{"compound": "AgTaO3", "space_group": "C2/m", "method": "r²SCAN", "unit cell volume [Å³]": 572.2, "number of atoms in the cell": 40}
{"compound": "VMo3S6Se2", "space_group": "Pm", "method": "GFN1-xTB (tight binding)", "remark": "doubtful: it relaxed to a cell whose proportions differ from the given one's by over 8%", "unit cell volume [Å³]": 209.0, "number of atoms in the cell": 12}
{"compound": "CsLiCoS2", "space_group": "P21/c", "method": "r²SCAN", "unit cell volume [Å³]": 459.2, "number of formula units Z": 4, "volume per atom [Å³]": 22.96}
{"compound": "orthorhombic perovskite NaMnF3", "method": "PBE+U", "unit cell volume (Z = 4) [Å³]": 268.6}
{"compound": "Hf3ZrIr4Ni4", "space_group": "Cm", "method": "HSE06", "unit cell volume [Å³]": 374.9, "number of formula units Z": 2}
{"compound": "KZn4(BO3)3", "space_group": "P2/c", "method": "SCAN", "unit cell volume (34 atoms) [Å³]": 426.0}
{"compound": "LaNi3Al2", "space_group": "P6/mmm", "method": "r²SCAN", "unit cell volume (Z = 1) [Å³]": 93.72}
{"compound": "AgBC4N4", "space_group": "P-43m", "method": "PET-OMAD-S (machine-learned potential)", "unit cell volume (Z = 1) [Å³]": 184.3, "volume per atom [Å³]": 18.43}